First-principles data

Au<sub>2</sub>MgBa<sub>8</sub> in C2/m, monoclinic | r²SCAN | states at the Fermi level: 1.02 per eV per atom
Ga<sub>3</sub>CrSc<sub>2</sub> in P6<sub>3</sub>/mmc, hexagonal | r²SCAN | plasma frequency: 2.16 eV | rms Fermi velocity: 3.69 ×10⁵ m/s | resistivity times mean free path: 40.5 ×10⁻¹⁶ Ω m² | lowest plasma frequency: 1.95 eV | highest plasma frequency: 2.25 eV | resistivity times mean free path along best axis: 36.5 ×10⁻¹⁶ Ω m²
SnHgCu<sub>2</sub>TeS<sub>3</sub> in Cm, monoclinic | r2SCAN+rVV10 | magnetic moment: 0.00 μB/atom
TiGa<sub>2</sub>SrO<sub>6</sub> in C2/c, monoclinic | r2SCAN+SOC | valence spin splitting: 0.00 meV | valence spin splitting coefficient α: 0.00 eV Å | conduction spin splitting: 0.00 meV | conduction spin splitting coefficient α: 0.00 eV Å
ordered Sn<sub>0.5</sub>Si<sub>0.5</sub>O<sub>2</sub> in I-4, tetragonal | AFQMC on cohesion (with the RPA's size correction) | cohesive energy by AFQMC: 5.429 eV per atom | share of the cohesive energy that comes from correlation: 36 %
amorphous Hf<sub>0.71</sub>Al<sub>0.29</sub>O<sub>0.76</sub>N<sub>0.73</sub> | r2SCAN+rVV10 (remark: a learned potential made the glass) | harmonic heat capacity (500 K): 0.346 J/(g K) | harmonic heat capacity (600 K): 0.360 J/(g K)
MnCaSrTe<sub>3</sub> in Cmcm, orthorhombic | HSE06 | calculated least direct gap: 2.31 eV | calculated band gap with spin-orbit coupling: 1.99 eV
PuCeNaCl<sub>6</sub> in P4<sub>2</sub>nm, tetragonal | r2SCAN+U | electrons per atom (filled shells, Pu 5f): 5.8 | band centre from the valence band top (filled shells, Pu 5f): -0.80 eV | electrons per atom (filled shells, Cl 3p): 5.5 | band centre from the valence band top (filled shells, Cl 3p): -5.47 eV
ScNb4Te8 in P63/mmc | r2SCAN+rVV10 | resistivity times mean free path along worst axis: 93.7 ×10⁻¹⁶ Ω m²
SbB<sub>3</sub>As<sub>4</sub> in P-4m2, tetragonal | BEEF-vdW | lowest optical phonon at the zone centre (negative if imaginary): -78.06 cm⁻¹
PbAt2 in Cmc21 | DD-r2SCANH | calculated band gap: 2.43 eV
U<sub>2</sub>LaO<sub>6</sub> in P2<sub>1</sub>, monoclinic | r2SCAN+U | energy above hull: 10 meV/atom | density: 9.38 g/cm³
IrBa<sub>3</sub>N<sub>3</sub> in P6<sub>3</sub>/m, hexagonal | r²SCAN | plasma frequency: 1.61 eV | rms Fermi velocity: 2.89 ×10⁵ m/s | resistivity times mean free path: 54.9 ×10⁻¹⁶ Ω m² | lowest plasma frequency: 0.13 eV | highest plasma frequency: 2.79 eV | resistivity times mean free path along best axis: 18.4 ×10⁻¹⁶ Ω m²
TaP(001) (I4<sub>1</sub>md)/Mo<sub>3</sub>Te<sub>4</sub>(10-11) (R-3) stack | r2SCAN+rVV10 | shortest distance across: 2.54 Å | contact potential: -0.650 eV
Y<sub>5</sub>Si<sub>2</sub>Bi in I4/mcm, tetragonal | r²SCAN | magnetisation: 0.10 T | spin polarisation at Fermi level: 59 %
Co<sub>5</sub>Si in Cmmm, orthorhombic | r²SCAN | states at the Fermi level: 0.70 per eV per atom
InPtCe in P-62m, hexagonal | LDA (remark: doubtful: the average over energy may be far from the value at the Fermi level itself, and can even change the other way) | density of states within about 0.4 eV of the Fermi level: 3.483 states/eV per atom
film of MoO<sub>3</sub>(100) (Pnma) on ZnSiAs<sub>2</sub>(110) (I-42d) | r2SCAN+rVV10 with HSE06 band edges | valence offset (film less substrate): -3.07 eV | conduction offset (film less substrate): -1.56 eV
Zn<sub>2</sub>HgCd<sub>3</sub>Te<sub>5</sub>Se in Cm, monoclinic | r²SCAN | formation energy: -0.52 eV/atom
LiNa<sub>2</sub>Rb<sub>3</sub>I<sub>6</sub> in C2/m, monoclinic | r2SCAN+rVV10 | energy above hull: 37 meV/atom | cohesive energy: 2.80 eV/atom | density: 3.81 g/cm³ | formation energy with spin-orbit coupling: -1.529 eV/atom
Au<sub>5</sub>LaSi<sub>2</sub> in Immm, orthorhombic | r²SCAN | states at the Fermi level: 0.31 per eV per atom
MgAcLiSe<sub>3</sub> in P2<sub>1</sub>/m, monoclinic | r2SCAN+SOC | valence spin splitting: 0.00 meV | valence spin splitting coefficient α: 0.00 eV Å | conduction spin splitting: 0.00 meV | conduction spin splitting coefficient α: 0.00 eV Å
Al<sub>2</sub>CuPt<sub>4</sub>Mg in R-3m, rhombohedral | r²SCAN | states at the Fermi level per eV per atom of its element (Pt 5d): 0.41 | states at the Fermi level per eV per atom of its element (Cu 3d): 0.11 | states at the Fermi level per eV per atom of its element (Al 3p): 0.37
IrPbBr<sub>6</sub> in C2/m, monoclinic | r2SCAN+rVV10 | states at the Fermi level per eV per atom of its element (Pb 6s): 0.27 | states at the Fermi level per eV per atom of its element (Pb 6p): 0.028 | states at the Fermi level per eV per atom of its element (Ir 5d): 1.39 | states at the Fermi level per eV per atom of its element (Br 4p): 0.40